[r2SCAN+rVV10] trigonal CsNBr (#164): electrons per atom (filled shells, Cs 5p) = 6.0, band centre from the valence band top (filled shells, Cs 5p) = -6.42 eV, electrons per atom (filled shells, N 2p) = 3.0, band centre from the valence band top (filled shells, N 2p) = -5.88 eV, electrons per atom (filled shells, Br 4p) = 5.8, band centre from the valence band top (filled shells, Br 4p) = -0.25 eV
[r2SCAN+rVV10] tetragonal FePt(101)/tetragonal MgH2(101) stack: shortest distance across = 1.68 Å, interface dipole = 0.610 eV
[r2SCAN] orthorhombic titanium iridium nitride (Ti3IrN) (#63): elastic constant (C44) = 107 GPa, elastic constant (C55) = 123 GPa, elastic constant (C66) = 107 GPa
[r2SCAN] tetragonal Hf2Si (dihafnium silicide) (#140), isolated Ta solute atom (remark: it replaces Hf; with a chemical potential of -0.52 eV for the replaced atom): heat of solution from its element = -0.27 eV
[r2SCAN with HSE06 band edges] CsNO2 (P3121), Ca on Cs's site: transition level above valence band (+1/0) = 2.98 eV, transition level below conduction band (+1/0) = 1.32 eV, transition level above valence band (0/-1) = 4.06 eV, transition level below conduction band (0/-1) = 0.23 eV
[HSE06] orthorhombic AuSb2 (gold diantimonide) (#58), in the unit cell of PdSb2: lowest optical phonon at the zone centre (negative if imaginary) = 37.83 cm⁻¹
[PBEsol] tetragonal GeS2 (germanium(IV) sulfide) (#122): elastic constant C44 = 25.64 GPa, Poisson's ratio (Hill average) = 0.231, longitudinal speed of sound in a polycrystal = 3.542 km/s, transverse speed of sound in a polycrystal = 2.096 km/s, elastic Debye temperature = 241.8 K [experiment: GeS2 (amorphous): Debye temperature = 170 K (low-temperature limit)]
[r2SCAN] tetragonal intermetallic ScZr2In (#139): resistivity times mean free path along worst axis = 44.9 ×10⁻¹⁶ Ω m²